First-principles data

Calculations on Sr$_2$Ca$_2$Cu$_3$GaO$_9$ (space group Ima2) with DFT (r2SCAN) yield an elastic constant (C44) of 65.8 GPa, an elastic constant (C55) of 51.6 GPa and an elastic constant (C66) of 53.1 GPa. With r2SCAN+U, we obtain for CaTi4O8 (space group P-1) an elastic constant (C44) of 23.9 GPa, an elastic constant (C55) of 25.7 GPa, an elastic constant (C66) of 92.8 GPa, an elastic constant (C14) of -9.2 GPa, an elastic constant (C15) of -1.3 GPa and an elastic constant (C16) of 13.5 GPa.